DFT results

Crystal	Space group	Method	Remark	Result
ordered Cd₀.₅Hg₀.₅S₀.₈₇₅Se₀.₁₂₅	P3m1	Stillinger-Weber (force field)	-	cell volume (16 atoms) 405.1 Å³; volume per atom 25.32 Å³
La₂Bi₃Te₃I₉	Cm	HSE06+D3	-	unit cell volume 1272 Å³; number of formula units Z 2
Ge₂Si₃	P6₃/mmc	AM05	-	volume of the unit cell 177.6 Å³; number of formula units Z 2
Pt5Sn	C2/m	hybrid DFT (HSE06)	-	unit-cell volume (Z = 2) 190.1 Å³
LiEu₄B₃N₆	Im3̄m	PBE+U	-	unit cell volume 412.4 Å³; number of atoms in the cell 28; volume per atom 14.73 Å³
ordered Sc₀.₇₅Al₀.₂₅N	C2/m	DFT (PBEsol)	-	unit cell volume (16 atoms) 167.8 Å³
Ba₂SrAl₂MoO₉	P3̄m1	r2SCAN+D3(BJ)-ATM	-	unit cell volume (Z = 1) 179.1 Å³
GdCo	P6₃/mmc	DFT (r2SCAN)	-	unit-cell volume 85.52 Å³; number of atoms in the cell 4
Ti₂VRh₉	P3̄m1	hybrid DFT (HSE06)	-	volume of the conventional unit cell 162.7 Å³; number of atoms in the cell 12; volume per atom 13.55 Å³
AuMoN₂	P6₃/mmc	DFT (PBEsol)	-	volume of the conventional unit cell (Z = 2) 94.24 Å³; volume per atom 11.78 Å³
TiTaCo₆	P4/mmm	DFT (r2SCAN)	-	cell volume (Z = 1) 91.24 Å³; volume per atom 11.41 Å³
RbKGaF₅	Pmmm	DFT (PBEsol)	-	volume of the unit cell (Z = 1) 142.8 Å³
Ta₃ZrC₄	Pmmm	r2SCAN+SOC	-	conventional cell volume (8 atoms) 92.09 Å³
SnSi₂Ge₃	P3m1	GFN1-xTB (tight binding)	-	unit cell volume 147.6 Å³; number of atoms in the cell 6; volume per atom 24.60 Å³
In₃PAsSb	Imm2	WC	-	cell volume 357.2 Å³; number of atoms in the cell 12; volume per atom 29.77 Å³
K2VAsO5	Pm	DFT (r2SCAN)	-	unit-cell volume 611.3 Å³; number of atoms in the cell 36
ScGa	Pnma	MACE-MPA-0 (machine-learned potential)	-	unit cell volume 160.5 Å³; number of formula units Z 4; volume per atom 20.06 Å³
Hf₃SnS₈	P3̄m1	r2SCAN+D3(BJ)-ATM	-	cell volume (12 atoms) 273.8 Å³; volume per atom 22.82 Å³
Bi₄FeSe₄	P3̄m1	DFT (r2SCAN)	-	unit cell volume 265.0 Å³; number of formula units Z 1; volume per atom 29.44 Å³
LiInCl₂	I4/mcm	r2SCAN+rVV10	-	conventional cell volume (16 atoms) 365.6 Å³; volume per atom 22.85 Å³
C₂Ge₇Si₃	P3m1	GFN1-xTB (tight binding)	-	volume of the unit cell 236.5 Å³; number of formula units Z 1; volume per atom 19.71 Å³
α-vanadia	-	MACE-MPA-0 (machine-learned potential)	doubtful: it relaxed to a cell whose proportions differ from the given one's by over 8%	volume of the unit cell 200.8 Å³; number of atoms in the cell 14
Mg2TeS	P-4m2	hybrid DFT (HSE06)	-	unit cell volume 111.1 Å³; number of atoms in the cell 4
calcium trisulfide (CaS₃)	Pmm2	PBE+D3(BJ)	-	unit cell volume (Z = 1) 83.38 Å³